{"compound": "HgIn3F3", "space_group": "P21/m", "method": "r2SCAN+rVV10", "interband contribution to ε2 at 0.5 eV": 35, "interband contribution to ε2 at 0.75 eV": 13, "interband contribution to ε2 at 1 eV": 8.6, "interband contribution to ε2 at 1.25 eV": 6.6, "interband contribution to ε2 at 1.5 eV": 5.9, "interband contribution to ε2 at 2 eV": 8.6}
{"compound": "Pd₅Si", "space_group": "C2/m, #12", "method": "r2SCAN", "interband contribution to ε2 at 3 eV": 10, "interband contribution to ε2 at 5 eV": 5.2}
{"compound": "Er₄YAl₁₅", "space_group": "R3̄m, #166", "method": "r2SCAN", "interband contribution to ε2 at 0.5 eV": 71, "interband contribution to ε2 at 0.75 eV": 47, "interband contribution to ε2 at 1 eV": 40, "interband contribution to ε2 at 1.25 eV": 32, "interband contribution to ε2 at 1.5 eV": 33, "interband contribution to ε2 at 2 eV": 32}
{"compound": "NbGaGe", "space_group": "Cmcm, #63", "method": "r2SCAN", "interband contribution to ε2 at 3 eV": 19, "interband contribution to ε2 at 5 eV": 18}
{"compound": "Ba₃Pt₄In₄", "space_group": "Immm, #71", "method": "r2SCAN", "interband contribution to ε2 at 3 eV": 16, "interband contribution to ε2 at 5 eV": 4.8}
{"compound": "YPdIn", "space_group": "P-62m", "method": "r2SCAN", "interband contribution to ε2 at 0.5 eV": 31, "interband contribution to ε2 at 0.75 eV": 27, "interband contribution to ε2 at 1 eV": 29, "interband contribution to ε2 at 1.25 eV": 29, "interband contribution to ε2 at 1.5 eV": 18, "interband contribution to ε2 at 2 eV": 14}
{"compound": "SrPdAgIn", "space_group": "R3m, #160", "method": "r2SCAN", "interband contribution to ε2 at 0.5 eV": 56, "interband contribution to ε2 at 0.75 eV": 16, "interband contribution to ε2 at 1 eV": 13, "interband contribution to ε2 at 1.25 eV": 7.6, "interband contribution to ε2 at 1.5 eV": 5.0, "interband contribution to ε2 at 2 eV": 3.1}
{"compound": "Mg₂Ag₃", "space_group": "C2/m, #12", "method": "r2SCAN", "interband contribution to ε2 at 3 eV": 7.0, "interband contribution to ε2 at 5 eV": 2.7}
{"compound": "CaMo₂B₆", "space_group": "Immm, #71", "method": "r2SCAN", "interband contribution to ε2 at 3 eV": 11, "interband contribution to ε2 at 5 eV": 10}
{"compound": "Sr3Pd4Sb4", "space_group": "Pmmm", "method": "r2SCAN+rVV10", "interband contribution to ε2 at 3 eV": 8.9, "interband contribution to ε2 at 5 eV": 6.3}
{"compound": "YScAg₂", "space_group": "Fm3̄m, #225", "method": "r2SCAN", "interband contribution to ε2 at 0.5 eV": 76, "interband contribution to ε2 at 0.75 eV": 40, "interband contribution to ε2 at 1 eV": 13, "interband contribution to ε2 at 1.25 eV": 8.9, "interband contribution to ε2 at 1.5 eV": 8.9, "interband contribution to ε2 at 2 eV": 6.8}
{"compound": "La₃Cu₉Zn₂", "space_group": "Immm, #71", "method": "r2SCAN", "interband contribution to ε2 at 3 eV": 10, "interband contribution to ε2 at 5 eV": 6.5}
{"compound": "TiPd₁₂Al₃", "space_group": "P4/mmm, #123", "method": "r2SCAN", "interband contribution to ε2 at 0.5 eV": 64, "interband contribution to ε2 at 0.75 eV": 43, "interband contribution to ε2 at 1 eV": 28, "interband contribution to ε2 at 1.25 eV": 31, "interband contribution to ε2 at 1.5 eV": 37, "interband contribution to ε2 at 2 eV": 35}
{"compound": "Cu₅GaP", "space_group": "P4/mmm, #123", "method": "r2SCAN", "interband contribution to ε2 at 0.5 eV": 46, "interband contribution to ε2 at 0.75 eV": 41, "interband contribution to ε2 at 1 eV": 27, "interband contribution to ε2 at 1.25 eV": 18, "interband contribution to ε2 at 1.5 eV": 12, "interband contribution to ε2 at 2 eV": 9.5}
{"compound": "MgHfPt₂", "space_group": "P4/mmm, #123", "method": "r2SCAN", "interband contribution to ε2 at 3 eV": 7.4, "interband contribution to ε2 at 5 eV": 9.9}
{"compound": "TaCrSi₄", "space_group": "C2/m, #12", "method": "r2SCAN", "interband contribution to ε2 at 0.5 eV": 20, "interband contribution to ε2 at 0.75 eV": 17, "interband contribution to ε2 at 1 eV": 14, "interband contribution to ε2 at 1.25 eV": 14, "interband contribution to ε2 at 1.5 eV": 14, "interband contribution to ε2 at 2 eV": 17}
{"compound": "Sr3Pt2Sn4", "space_group": "C2/m", "method": "r2SCAN", "interband contribution to ε2 at 3 eV": 13, "interband contribution to ε2 at 5 eV": 5.8}
{"compound": "La2RhPt3Sb4", "space_group": "P-4m2", "method": "r2SCAN", "interband contribution to ε2 at 3 eV": 11, "interband contribution to ε2 at 5 eV": 8.3}
{"compound": "Ca₈Rh₃Pt₂", "space_group": "Cmmm, #65", "method": "r2SCAN", "interband contribution to ε2 at 3 eV": 6.8, "interband contribution to ε2 at 5 eV": 4.9}
{"compound": "TiTaCuAu", "space_group": "P4mm, #99", "method": "r2SCAN", "interband contribution to ε2 at 0.5 eV": 43, "interband contribution to ε2 at 0.75 eV": 31, "interband contribution to ε2 at 1 eV": 26, "interband contribution to ε2 at 1.25 eV": 22, "interband contribution to ε2 at 1.5 eV": 20, "interband contribution to ε2 at 2 eV": 30}
{"compound": "MgPdPt", "space_group": "Pm, #6", "method": "r2SCAN", "interband contribution to ε2 at 3 eV": 9.9, "interband contribution to ε2 at 5 eV": 5.0}
{"compound": "Sc₂CuAg", "space_group": "P4/mmm, #123", "method": "r2SCAN", "interband contribution to ε2 at 3 eV": 8.1, "interband contribution to ε2 at 5 eV": 7.2}
{"compound": "HfAuZn₂", "space_group": "P4/mmm, #123", "method": "r2SCAN", "interband contribution to ε2 at 0.5 eV": 44, "interband contribution to ε2 at 0.75 eV": 34, "interband contribution to ε2 at 1 eV": 24, "interband contribution to ε2 at 1.25 eV": 20, "interband contribution to ε2 at 1.5 eV": 16, "interband contribution to ε2 at 2 eV": 8.9}
{"compound": "ScNb₅", "space_group": "Cmmm, #65", "method": "r2SCAN", "interband contribution to ε2 at 0.5 eV": 146, "interband contribution to ε2 at 0.75 eV": 67, "interband contribution to ε2 at 1 eV": 45, "interband contribution to ε2 at 1.25 eV": 34, "interband contribution to ε2 at 1.5 eV": 26, "interband contribution to ε2 at 2 eV": 16}